Crystal	Space group	Method	Remark	Result
HgGeS	P3m1, No. 156	r2SCAN and r2SCAN+rVV10	signs depend on the cell's orientation	EO coefficient r22 3.03 pm/V; EO coefficient r33 1.91 pm/V; EO coefficient r51 1.66 pm/V; EO coefficient r13 0.46 pm/V
ZnGa2Te3Se	P1	r2SCAN and r2SCAN+rVV10	signs depend on the cell's orientation	EO coefficient r41 4.61 pm/V; EO coefficient r63 4.59 pm/V; EO coefficient r52 4.54 pm/V; EO coefficient r23 1.19 pm/V; EO coefficient r42 0.85 pm/V; EO coefficient r51 -0.83 pm/V
verneite (Na2Ca3Al2F14)	-	r2SCAN meta-GGA	signs depend on the cell's orientation	EO coefficient r41 0.30 pm/V
In3AsP2	Cc, No. 9	r2SCAN and r2SCAN+rVV10	signs depend on the cell's orientation	EO coefficient r51 -1.58 pm/V; EO coefficient r13 -1.57 pm/V; EO coefficient r31 0.02 pm/V; EO coefficient r53 0.01 pm/V
Sb4Se3S3	Pmc21	r2SCAN and r2SCAN+rVV10	signs depend on the cell's orientation	EO coefficient r42 3.01 pm/V; EO coefficient r51 2.57 pm/V; EO coefficient r23 0.42 pm/V; EO coefficient r33 0.39 pm/V; EO coefficient r13 -0.04 pm/V
BaMg3GeN4	Cm, No. 8	r2SCAN meta-GGA	signs depend on the cell's orientation	EO coefficient r42 0.97 pm/V; EO coefficient r23 -0.87 pm/V; EO coefficient r11 -0.28 pm/V; EO coefficient r33 0.23 pm/V
Na4SnO3	Cc, No. 9	r2SCAN meta-GGA	signs depend on the cell's orientation	EO coefficient r62 0.53 pm/V; EO coefficient r33 -0.22 pm/V; EO coefficient r42 0.19 pm/V; EO coefficient r21 -0.02 pm/V
InGa7N8	Cm, No. 8	r2SCAN meta-GGA	signs depend on the cell's orientation	EO coefficient r11 0.75 pm/V; EO coefficient r21 -0.48 pm/V; EO coefficient r31 -0.47 pm/V; EO coefficient r62 -0.19 pm/V; EO coefficient r53 -0.19 pm/V; EO coefficient r42 0.11 pm/V
YCuTe2	P3m1	r2SCAN and r2SCAN+rVV10	signs depend on the cell's orientation	EO coefficient r22 -2.33 pm/V; EO coefficient r33 2.28 pm/V; EO coefficient r51 1.79 pm/V; EO coefficient r13 0.66 pm/V
paralstonite barium calcium carbonate	-	r2SCAN meta-GGA	signs depend on the cell's orientation	EO coefficient r11 0.51 pm/V; EO coefficient r41 -0.13 pm/V
barium metaniobate	C2221, No. 20	r2SCAN meta-GGA	signs depend on the cell's orientation	EO coefficient r63 -12.3 pm/V; EO coefficient r52 -2.31 pm/V; EO coefficient r41 -0.11 pm/V
molybdic anhydride	Pna21, No. 33	r2SCAN meta-GGA	signs depend on the cell's orientation	EO coefficient r33 32.2 pm/V; EO coefficient r13 2.36 pm/V; EO coefficient r23 -2.29 pm/V; EO coefficient r42 -0.25 pm/V; EO coefficient r51 -0.17 pm/V
TiP2S6	Fdd2, No. 43	r2SCAN meta-GGA	signs depend on the cell's orientation	EO coefficient r23 9.55 pm/V; EO coefficient r33 -8.46 pm/V; EO coefficient r42 6.85 pm/V; EO coefficient r13 5.61 pm/V; EO coefficient r51 2.24 pm/V